Within r2SCAN meta-GGA, CuGa<sub>3</sub>As<sub>2</sub>Te<sub>2</sub> (001) (space group P-4m2, No. 115) (remark: on (001), next to Cu and Te) is found to have a ΔE‡_diss from H<sub>2</sub>(g) (r²SCAN) of 1.678 eV, a r2SCAN dissociative adsorption energy of H<sub>2</sub> (adjacent fragments) of 1.62 eV and an E<sub>TS</sub> for H<sub>2</sub> dissociation in r2SCAN of 1.68 eV.

RhPdCuZn (space group F-43m, No. 216) was studied in r2SCAN meta-GGA, where its absorption cross section per particle volume (C<sub>abs</sub>/V) for a small sphere immersed in water, 400 to 700 nm equals 16 μm²/μm³ and its absorption cross section per particle volume (C<sub>abs</sub>/V) for a small sphere immersed in water, 700 to 1350 nm equals 5.5 μm²/μm³.

Within r2SCAN+rVV10, AgGaP<sub>2</sub>Se<sub>6</sub> (space group Pbca, No. 61) is found to have an E<sub>hull</sub> of 0.0 meV/atom, an E<sub>coh</sub> per atom of 3.23 eV per atom and a crystal density of 4.62 g cm⁻³. When AgGaP2Se6 (β, trigonal) is measured, the density is 5.05 g/cm³ (calculated from lattice parameters, X-ray density).

SrNpZrO6 (space group P-31c) was studied in r2SCAN meta-GGA, where its calculated E<sub>g</sub> equals 2.09 eV.

Within r2SCAN meta-GGA, W<sub>9</sub>InAs<sub>2</sub> (space group P4/mmm, No. 123) is found to have a crystal density of 15.59 g cm⁻³, an E<sub>coh</sub> per atom of 6.62 eV per atom and a DOS at the Fermi level of 0.476 per eV per atom.

Within r2SCAN with spin–orbit coupling, p-type conduction in NaInS<sub>2</sub> (space group R-3m, No. 166) is found to have an absolute Seebeck coefficient S(T = 300 K) at doping level N = 1e+18 cm⁻³ of 702 uV/K, an absolute Seebeck coefficient S(T = 300 K) at doping level N = 1e+19 cm⁻³ of 503 uV/K, an absolute Seebeck coefficient S(T = 300 K) at doping level N = 1e+20 cm⁻³ of 307 uV/K and an absolute Seebeck coefficient S(T = 300 K) at doping level N = 1e+21 cm⁻³ of 128 uV/K.

Within r2SCAN meta-GGA, the neutral silicon vacancy (V<sub>Si</sub>) in CeMo<sub>2</sub>CSi<sub>2</sub> (space group P4/mmm, No. 123) (24-atom simulation cell) is found to have a DOS within ~0.4 eV of E<sub>F</sub> of 1.067 states/eV per atom.

BaP<sub>15</sub> (space group P-1, No. 2) (calculated at 600 K) was studied in r2SCAN+rVV10, where its frequency at which the normalised accumulated lattice thermal conductivity reaches 50% equals 43 cm^-1 and its frequency at which the normalised accumulated lattice thermal conductivity reaches 90% equals 171 cm^-1.

K<sub>2</sub>Be<sub>3</sub>SiAs<sub>4</sub> (space group C222, No. 21) was studied in r2SCAN shifted to the HSE06 gap, where its calculated absorption edge offset above E<sub>g</sub> equals 0.08 eV, its energy at which direct absorption first reaches 10 per micrometre equals 3.45 eV, its coefficient of direct absorption for 589 nm light equals 2.2 per μm and its ideal PCE at 0.5 μm absorber thickness (direct transitions only) equals 27.3 %.

Within r2SCAN+U, Sr<sub>4</sub>Ni<sub>3</sub>O<sub>9</sub> (space group P321, No. 150) is found to have an effective valence band density of states (300 K) of 1.1e+21 cm^-3, a ΔE to next VB (same spin) of 0.00 eV and an energy separation between the spin-up and spin-down valence-band maxima of 0.00 eV.

B-type Sc<sub>2</sub>O<sub>3</sub> (uniaxial strain ∥ [001]: +0.75%) was studied in DFT (PBEsol), where its minimum optical phonon frequency ω<sub>min</sub> at the Γ point (imaginary modes negative) equals 113.9 cm^-1, its direction-averaged optical dielectric constant equals 5.067 and its mean long-wavelength refractive index equals 2.251. Experiment gives unstrained Sc2O3 (Ia-3) an electronic permittivity of 4 (square of refractive index) and a refractive index of 1.994 (at 589 nm).

Pm-3m YbHg(110) on F-43m ZnS(110) was studied in r2SCAN+rVV10 with HSE06 band edges (remark: this method failed a lab check: a barrier's change between two metals on one substrate), where its Schottky barrier to the conduction band equals 1.23 eV and its Schottky barrier to the valence band equals 2.17 eV.

Within r2SCAN meta-GGA, Y<sub>4</sub>Ge<sub>3</sub>S<sub>12</sub> (space group R3c, No. 161) is found to have a m*<sub>DOS</sub> (electrons) of 7.2 m₀, a 300 K effective density of conduction-band states N<sub>C</sub> of 4.9e+20 cm^-3, an energy difference between the first and second conduction bands of 0.00 eV, a hole effective mass m<sub>p</sub>* of 1.8 m₀, a density-of-states mass m<sub>d</sub>* for holes of 3.1 m₀ and an effective valence band density of states (300 K) of 1.4e+20 cm^-3.

Within r2SCAN meta-GGA, wurtzite-stannite ZnAg2GeS4 is found to have a closest Ge–S contact distance of 2.21 Å, a closest Zn–S contact distance of 2.31 Å and a closest Ag–S contact distance of 2.52 Å.

Within DFT (PBEsol), Cr7Ga (space group I4/mmm) (remark: doubtful) is found to have a DOS within ~0.2 eV of E<sub>F</sub> of 0.586 states/eV per atom, an electron spin polarization in an energy window around E<sub>F</sub> of 5.11 %, a Voigt–Reuss–Hill shear modulus of 113.5 GPa, a VRH-averaged elastic modulus E of 266.1 GPa, a c<sub>11</sub> of 253.5 GPa and a c<sub>12</sub> of 18.15 GPa.

Y6Ge2AsSe3 (space group C2/m) was studied in r2SCAN+rVV10, where its volume per atom equals 24.6 Å3/atom.

I4/mmm Y2BiO2(101) on P63mc MgTe(10-10) was studied in r2SCAN+rVV10, where its minimum distance across the interface d<sub>min</sub> equals 1.95 Å and its interface dipole (ID) equals -2.12 eV.

Bi<sub>3</sub>NF<sub>6</sub> (space group Pbcm, No. 57) was studied in r2SCAN meta-GGA, where its conduction-band effective mass along a equals 0.54 m₀, its electron m* (∥ b) equals 0.59 m₀ and its m<sub>e</sub>* along c equals 3.8 m₀.

an a-Zn<sub>0.8</sub>Al<sub>0.2</sub>O<sub>1.1</sub>/GaSb stack was studied in r2SCAN with hybrid band edges (remark: a learned potential made the glass; this method failed its lab check), where its conduction band offset (Zn<sub>0.8</sub>Al<sub>0.2</sub>O<sub>1.1</sub> relative to GaSb) equals 0.014 eV and its valence band offset (barrier for holes) equals 3.392 eV.

SrCaAgAs (space group F-43m, No. 216) was studied in DFT (PBEsol), where its Voigt–Reuss–Hill shear modulus equals 27.41 GPa, its VRH-averaged elastic modulus E equals 68.56 GPa, its c<sub>11</sub> equals 94.73 GPa, its c<sub>12</sub> equals 21.38 GPa, its c<sub>44</sub> equals 22.53 GPa and its Poisson's ratio (Voigt–Reuss–Hill average) equals 0.251.

Ba<sub>2</sub>GaTaO<sub>6</sub> (space group P4/mmm, No. 123) was studied in vdW-DF-cx, where its calculated direct gap E<sub>g</sub>,dir equals 1.667 eV.

BiRuSbO<sub>6</sub> (space group P-31c, No. 163) was studied in r2SCAN meta-GGA, where its magnetic moment equals 0.00 Bohr magnetons per atom.

SrZn<sub>2</sub>O<sub>3</sub> (space group Immm, No. 71) was studied in DFT (PBEsol), where its minimum optical phonon frequency ω<sub>min</sub> at the Γ point (imaginary modes negative) equals 83.11 cm^-1, its direction-averaged optical dielectric constant equals 4.639 and its mean long-wavelength refractive index equals 2.154.

Pr<sub>15</sub>LuI<sub>16</sub>O<sub>80</sub> (space group C2, No. 5) was studied in HSE06 hybrid DFT (remark: 4f levels left out), where its calculated E<sub>g</sub>^SOC equals 3.16 eV.